DFT results

PBE+U run on RbNiFeF6 [C2/c] finished: conventional cell volume (36 atoms) = 567.4 Å³
GGA-PBEsol run on Cd5HgTe6 [P3m1] finished: conventional cell volume (Z = 1) = 410.9 Å³
r²SCAN run on Rh3Sn [Pm-3m] finished: conventional cell volume (4 atoms) = 60.40 Å³
r²SCAN+rVV10 run on K2Pu3Cl8 [C2/m] finished: conventional cell volume (Z = 2) = 789.9 Å³
PBE+D3(BJ) run on NaBH4 [Cmcm] (remark: doubtful: the cell isn't fully relaxed) finished: conventional cell volume = 224.3 Å³, number of atoms in the cell = 24
GGA-PBE run on LaYbTi2O6 [P4/mmm] finished: conventional cell volume = 119.1 Å³, number of formula units Z = 1
r²SCAN run on Ti2FeIr9 [P4/mmm] finished: conventional cell volume (12 atoms) = 169.4 Å³, volume per atom = 14.12 Å³
r²SCAN+U run on VSiF6 [R-3] finished: conventional cell volume (hexagonal axes, Z = 3) = 276.5 Å³
r²SCAN run on ErCu2Ge2 [I4/mmm] finished: conventional cell volume (10 atoms) = 163.8 Å³, volume per atom = 16.38 Å³
r²SCAN run on Sc5Sn3Se [P63/mcm] finished: conventional cell volume (Z = 2) = 403.0 Å³
r²SCAN+rVV10 run on LiLaCl4 [I41/a] finished: conventional cell volume = 584.6 Å³, number of formula units Z = 4
GGA-PBEsol run on MnW3V8 [P-4m2] finished: conventional cell volume = 163.0 Å³, number of formula units Z = 1
r²SCAN run on Ag2AlGaTe4 [Pc] finished: conventional cell volume = 490.8 Å³, number of formula units Z = 2, volume per atom = 30.67 Å³
r²SCAN run on NaZnCdGaO4 [I-4] finished: conventional cell volume (16 atoms) = 212.2 Å³
PET-MAD-S 1.6 (machine-learned potential) run on La4GeP [P4/mmm] finished: conventional cell volume = 183.2 Å³, number of formula units Z = 1
GGA-PBEsol run on ScTaO4 [Pnc2] finished: conventional cell volume = 139.2 Å³, number of formula units Z = 2
WC run on V [Im-3m] finished: conventional cell volume (2 atoms) = 26.18 Å³
r²SCAN+D3(BJ)+SOC run on Mg3AuZn2 [P4/mmm] finished: conventional cell volume (Z = 1) = 101.5 Å³
r²SCAN+rVV10 run on Hg3MnTe2Cl4 [C2/m] finished: conventional cell volume (Z = 4) = 1118 Å³, volume per atom = 27.95 Å³
GFN1-xTB (tight binding) run on SiSn [Fmmm] (remark: doubtful: it relaxed to a cell whose proportions differ from the given one's by over 8%) finished: conventional cell volume = 445.0 Å³, number of formula units Z = 8, volume per atom = 27.81 Å³
GGA-PBEsol run on LiBiCr4O8 [Imm2] finished: conventional cell volume = 310.2 Å³, number of atoms in the cell = 28
SevenNet-l3i5 (machine-learned potential) run on Ga2Ru [P4/mmm] finished: conventional cell volume = 51.23 Å³, number of formula units Z = 1, volume per atom = 17.08 Å³
r²SCAN+U run on Cs3FeI4BrF [Pc] finished: conventional cell volume = 861.8 Å³, number of atoms in the cell = 20
r²SCAN run on Ti2NbAl2 [C2/m] finished: conventional cell volume = 331.0 Å³, number of atoms in the cell = 20